Computed values

crystal & symmetry & system & theory & remark & result \\
\hline
NiAs$_{2}$O$_{6}$ & P$\bar{3}$1m & (0001)-oriented surface, top layer half a layer of Ni, then 3 O & r²SCAN+U & - & m$_{loc}$ of the uppermost Ni sites 1.61 μB \\
HfMn$_{2}$ & P6$_{3}$/mmc & (10$\bar{1}$0)-oriented surface, top layer Mn, then 2 Hf & DFT (r2SCAN) & - & m$_{loc}$ of the uppermost Mn sites 3.93 μB \\
GdScS$_{3}$ & Pnma & (121)-oriented surface, top layer S, then 2 S & DFT (r2SCAN) & - & m$_{loc}$ of the uppermost Gd sites 6.96 μB \\
titanium dibromide (TiBr$_{2}$) & P$\bar{3}$m1 & (01$\bar{1}$2)-oriented surface, top layer Br, then Ti & r²SCAN+U+rVV10 & - & m$_{loc}$ of the uppermost Ti sites 1.60 μB \\
Li$_{2}$NbF$_{6}$ & P$\bar{3}$1m & (10$\bar{1}$0)-oriented surface, top layer LiF$_{2}$, then NbF$_{2}$ & DFT (r2SCAN) & - & m$_{loc}$ of the uppermost Nb sites 0.48 μB \\
CoCr$_{2}$Se$_{4}$ & C2/m & (20$\bar{1}$)-oriented surface, top layer Se, then Cr & DFT (r2SCAN) & - & m$_{loc}$ of the uppermost Cr sites 2.74 μB; m$_{loc}$ of the uppermost Co sites 2.34 μB \\
SrRuO3 & P21/m & (11-1) surface, ending in O over O and Ru & DFT (r2SCAN) & - & m$_{loc}$ of the uppermost O sites 0.34 μB; m$_{loc}$ of the uppermost Ru sites 0.08 μB \\
WCo3 & Pmmn & (010) surface, ending in half a plane of Co over WCo & DFT (r2SCAN) & - & m$_{loc}$ of the uppermost Co sites 1.96 μB \\
NH$_{4}$NaMnP$_{2}$O$_{7}$·3H$_{2}$O & Cc & (010)-oriented surface, top layer H, then 2 H & r²SCAN+U & - & m$_{loc}$ of the uppermost Mn sites 4.27 μB \\
Cr$_{3}$Al$_{4}$ & I4/mmm & (103)-oriented surface, top layer half a layer of Cr, then Cr and Al & DFT (r2SCAN) & - & m$_{loc}$ of the uppermost Cr sites 3.71 μB \\
VFe & Pm-3m & (111) surface, ending in half a plane of V over Fe & DFT (r2SCAN) & - & m$_{loc}$ of the uppermost V sites 2.19 μB; m$_{loc}$ of the uppermost Fe sites 2.55 μB \\
full-Heusler Co$_{2}$TiGe & - & (111)-oriented surface, top layer half a layer of Ti, then Co & DFT (r2SCAN) & - & m$_{loc}$ of the uppermost Co sites 1.20 μB \\
Mg$_{2}$V$_{3}$O$_{8}$ & C2/m & (110)-oriented surface, top layer O, then O and MgV & r²SCAN+U & - & m$_{loc}$ of the uppermost V sites 0.65 μB \\
CuTi$_{2}$O$_{2}$(PO$_{4}$)$_{2}$ & P2$_{1}$/c & (001)-oriented surface, top layer Ti, then O & DFT (r2SCAN) & - & m$_{loc}$ of the uppermost Cu sites 0.67 μB \\
La$_{4}$Cu$_{3}$MoO$_{12}$ & P2$_{1}$/m & (001)-oriented surface, top layer O, then La$_{2}$MoO$_{5}$ & DFT (r2SCAN) & - & m$_{loc}$ of the uppermost Cu sites 0.51 μB \\
Ca$_{2}$Fe$_{2}$Si$_{2}$C & C2/m & (001)-oriented surface, top layer Ca, then Si & DFT (r2SCAN) & - & m$_{loc}$ of the uppermost Fe sites 0.94 μB \\
BaAg$_{2}$CuV$_{2}$O$_{8}$ & P$\bar{1}$ & (010)-oriented surface, top layer O, then O, Ag and AgVO & DFT (r2SCAN) & - & m$_{loc}$ of the uppermost Cu sites 0.64 μB \\
MgVO$_{3}$ & Cmcm & (111)-oriented surface, top layer O, then O and MgV & DFT (r2SCAN) & - & m$_{loc}$ of the uppermost V sites 0.65 μB \\
PrYbSe3 & Cmcm & (021) surface, ending in half a plane of Yb over Se & r²SCAN+rVV10 & 4f moments left out & m$_{loc}$ of the uppermost Yb sites 0.54 μB \\
ZrVO$_{4}$ & I4$_{1}$/a & (101)-oriented surface, top layer ZrO, then O & r²SCAN+U & - & m$_{loc}$ of the uppermost V sites 0.77 μB \\
manganese monoboride (MnB) & Cmcm & (111)-oriented surface, top layer B, then Mn & DFT (r2SCAN) & - & m$_{loc}$ of the uppermost Mn sites 2.94 μB \\
UAu$_{2}$Al & Pnma & (100)-oriented surface, top layer 2 Au, then Al & DFT (r2SCAN) & - & m$_{loc}$ of the uppermost U sites 2.85 μB \\
cesium nickel bromide (CsNiBr$_{3}$) & P6$_{3}$/mmc & (11$\bar{2}$0)-oriented surface, top layer half a layer of CsNiBr, then Br & r²SCAN+U+rVV10 & - & m$_{loc}$ of the uppermost Ni sites 1.62 μB \\
Sr$_{3}$NiInO$_{6}$ & C2/c & (001)-oriented surface, top layer half a layer of Ni, then O & r²SCAN+U & - & m$_{loc}$ of the uppermost Ni sites 1.51 μB \\
FeAlO(PO$_{4}$) & P2$_{1}$/c & (010)-oriented surface, top layer O, then AlO$_{2}$ & r²SCAN+U & - & m$_{loc}$ of the uppermost Fe sites 3.22 μB \\
Sr$_{3}$V$_{2}$H$_{2}$O$_{5}$ & Immm & (001)-oriented surface, top layer O, then Sr & DFT (r2SCAN) & - & m$_{loc}$ of the uppermost V sites 1.27 μB \\
Cs$_{2}$CrH$_{4}$F$_{10}$ & P2$_{1}$/c & (001)-oriented surface, top layer half a layer of F, then H, half a layer of F and Cs & r²SCAN+U & - & m$_{loc}$ of the uppermost Cr sites 1.61 μB \\
EuAgP & P6$_{3}$/mmc & (10$\bar{1}$2)-oriented surface, top layer AgP, then 2 Eu & DFT (r2SCAN) & - & m$_{loc}$ of the uppermost Eu sites 6.84 μB \\
Sr$_{2}$CuF$_{6}$ & Cmce & (110)-oriented surface, top layer half a layer of F, then Sr & DFT (r2SCAN) & - & m$_{loc}$ of the uppermost Cu sites 0.75 μB \\
BaMnP$_{2}$O$_{7}$ & P$\bar{1}$ & (001)-oriented surface, top layer BaO, then PO$_{2}$ & r²SCAN+U & - & m$_{loc}$ of the uppermost Mn sites 4.14 μB \\
Sr2Ag(AsO4)2 & C2/m & (010) surface, ending in half a plane of O over Sr2AgAs2O4 & DFT (r2SCAN) & - & m$_{loc}$ of the uppermost Ag sites 0.00 μB \\
YCo$_{3}$P$_{2}$ & Pmmn & (001)-oriented surface, top layer Y, then 2 Co & DFT (r2SCAN) & - & m$_{loc}$ of the uppermost Co sites 1.26 μB \\